compound, space group, system, functional, result
hexagonal HoGaPO, P6_3/mmc, H at an interstitial site, "the study of a defect (r2SCAN, against HSE06's band edges)", "E_form (mid-gap Fermi level, growth conditions favoring the defect) 0.75 eV; formation energy of interstitial H⁺ with the Fermi level at the valence band maximum 0.80 eV"
trigonal AlSi3C3N, P3m1, substitutional B impurity at the C site, "the study of a defect (r2SCAN, against HSE06's band edges, with one trapped carrier's self-interaction removed)", "E_form (mid-gap Fermi level, growth conditions favoring the defect) 1.16 eV"
monoclinic CuCdGaS3, Cm, substitutional Ca impurity at the Ga site, "the study of a defect (r2SCAN, against HSE06's band edges, with one trapped carrier's self-interaction removed)", "E_form (mid-gap Fermi level, growth conditions favoring the defect) 1.17 eV; formation energy of the defect on its preferred site (Fermi level at midgap, most favourable chemical potentials) 1.17 eV"
rhombohedral Sb2Se2S, R-3m, substitutional Zn impurity at the Sb site, "the study of a defect (r2SCAN+rVV10, against HSE06's band edges)", "E_form (mid-gap Fermi level, growth conditions favoring the defect) 0.29 eV"
tetragonal Ag6GeO4(SO4), I4_1/amd, substitutional Co impurity at the Ge site, "the study of a defect (r2SCAN, against HSE06's band edges)", "E_form (mid-gap Fermi level, growth conditions favoring the defect) 1.15 eV; formation energy of the defect on its preferred site (Fermi level at midgap, most favourable chemical potentials) 1.15 eV"
Li2Sn2Te3, P-3m1, interstitial H, "the study of a defect (r2SCAN, against HSE06's band edges)", "E_form (mid-gap Fermi level, growth conditions favoring the defect) 1.52 eV"